Calculated properties

Cd2MnTe3 (space group P3m1) by r2SCAN -> maximum local magnetic moment 4.41 μB, magnetisation μ0M 0.00 T, ferromagnetic stabilization energy relative to the lowest competing magnetic order -40 meV per magnetic atom
ZnRh2O5 (space group Cmcm) by r2SCAN -> maximum local magnetic moment 0.45 μB, magnetisation μ0M 0.00 T, ferromagnetic stabilization energy relative to the lowest competing magnetic order -2 meV per magnetic atom
Fe14O24Zn3 (space group Imm2) by r²SCAN+U -> maximum local magnetic moment 3.98 μB, magnetisation μ0M 1.03 T, ferromagnetic stabilization energy relative to the lowest competing magnetic order -92 meV per magnetic atom
Cu7ZnO6 (space group C2/m) by r²SCAN+U -> maximum local magnetic moment 0.65 μB, magnetisation μ0M 0.00 T, ferromagnetic stabilization energy relative to the lowest competing magnetic order -9.7 meV per magnetic atom
Co4GaGe3 (space group R3) by r2SCAN -> maximum local magnetic moment 0.89 μB, magnetisation μ0M 0.36 T, spin polarization ratio at the Fermi energy (absolute value) 100 %, ferromagnetic stabilization energy relative to the lowest competing magnetic order 15 meV per magnetic atom
CrGeS3 (space group R-3) by r²SCAN+rVV10 -> maximum local magnetic moment 2.74 μB, magnetisation μ0M 0.00 T, ferromagnetic stabilization energy relative to the lowest competing magnetic order -4 meV per magnetic atom
MoO (molybdenum(II) oxide) (space group P-1) by r2SCAN -> maximum local magnetic moment 0.54 μB, magnetisation μ0M 0.00 T, spin polarization ratio at the Fermi energy (absolute value) 0.00 %, ferromagnetic stabilization energy relative to the lowest competing magnetic order -23 meV per magnetic atom
Cu3O12Ru4 (space group Im-3) by r2SCAN -> maximum local magnetic moment 1.13 μB, magnetisation μ0M 0.41 T, spin polarization ratio at the Fermi energy (absolute value) 97 %, ferromagnetic stabilization energy relative to the lowest competing magnetic order 28 meV per magnetic atom
O6RbW2 (space group R3m) by HSE06 -> maximum local magnetic moment 0.25 μB, magnetisation μ0M 0.09 T, ferromagnetic stabilization energy relative to the lowest competing magnetic order 2 meV per magnetic atom
As3Fe2PSr2 (space group Pm) by r2SCAN -> maximum local magnetic moment 2.79 μB, magnetisation μ0M 0.00 T, spin polarization ratio at the Fermi energy (absolute value) 0.00 %, ferromagnetic stabilization energy relative to the lowest competing magnetic order -300 meV per magnetic atom
Sc3Co2Ga9 (space group Immm) by r2SCAN -> maximum local magnetic moment 0.96 μB, magnetisation μ0M 0.00 T, spin polarization ratio at the Fermi energy (absolute value) 0.00 %, ferromagnetic stabilization energy relative to the lowest competing magnetic order -24 meV per magnetic atom
FeO12P3Ti2 (space group R-3c) by r²SCAN+U (remark: the magnetic order is undecided) -> maximum local magnetic moment 3.58 μB, magnetisation μ0M 0.26 T, ferromagnetic stabilization energy relative to the lowest competing magnetic order 0.0 meV per magnetic atom
MgNi4O8 (space group Imm2) by r²SCAN+U -> maximum local magnetic moment 0.99 μB, magnetisation μ0M 0.18 T, ferromagnetic stabilization energy relative to the lowest competing magnetic order 4 meV per magnetic atom
Cr3C2 (space group Pnma) by r2SCAN -> maximum local magnetic moment 1.64 μB, magnetisation μ0M 0.00 T, spin polarization ratio at the Fermi energy (absolute value) 0.00 %
InO3V (space group C2) by r²SCAN+U (remark: the magnetic order is undecided) -> maximum local magnetic moment 1.58 μB, magnetisation μ0M 0.40 T, ferromagnetic stabilization energy relative to the lowest competing magnetic order 0.0 meV per magnetic atom
CoHfS3 (space group P4/mmm) by r²SCAN+rVV10 -> maximum local magnetic moment 0.93 μB, magnetisation μ0M 0.00 T, spin polarization ratio at the Fermi energy (absolute value) 0.00 %, ferromagnetic stabilization energy relative to the lowest competing magnetic order -21 meV per magnetic atom
N5NbNiTi2 (space group Cm) by r2SCAN -> maximum local magnetic moment 1.45 μB, magnetisation μ0M 0.24 T
ThCr2Si2-type Co2P2Sr by r2SCAN (remark: the magnetic order is undecided) -> maximum local magnetic moment 0.57 μB, magnetisation μ0M 0.16 T, spin polarization ratio at the Fermi energy (absolute value) 29 %, ferromagnetic stabilization energy relative to the lowest competing magnetic order 3 meV per magnetic atom
Cr2MgTe4 (space group Fd-3m) by HSE06+D3 -> maximum local magnetic moment 3.21 μB, magnetisation μ0M 0.38 T, ferromagnetic stabilization energy relative to the lowest competing magnetic order 15 meV per magnetic atom
BaNi2O6Si (space group P-6m2) by r²SCAN+U (remark: the magnetic order is undecided) -> maximum local magnetic moment 1.68 μB, magnetisation μ0M 0.00 T, spin polarization ratio at the Fermi energy (absolute value) 0.00 %, ferromagnetic stabilization energy relative to the lowest competing magnetic order -4 meV per magnetic atom
YRuO4 (space group P21/c) by r2SCAN -> maximum local magnetic moment 1.37 μB, magnetisation μ0M 0.00 T, ferromagnetic stabilization energy relative to the lowest competing magnetic order -152 meV per magnetic atom
FINi2Y5 (space group I4/mcm) by r2SCAN (remark: the magnetic order is undecided) -> maximum local magnetic moment 0.08 μB, magnetisation μ0M 0.04 T, spin polarization ratio at the Fermi energy (absolute value) 17 %
FeKO6Se2 (space group P-3m1) by r²SCAN+U -> maximum local magnetic moment 4.04 μB, magnetisation μ0M 0.00 T, ferromagnetic stabilization energy relative to the lowest competing magnetic order -20.3 meV per magnetic atom
DyFeO3 (dysprosium ferrite) (space group R3c) by r2SCAN (remark: 4f moments left out) -> maximum local magnetic moment 3.76 μB, magnetisation μ0M 0.00 T, ferromagnetic stabilization energy relative to the lowest competing magnetic order -284.1 meV per magnetic atom; vs experimental value: DyFeO3 (orthoferrite, Pnma): saturation magnetisation = 0.0128 T (weak net moment of canted antiferromagnet)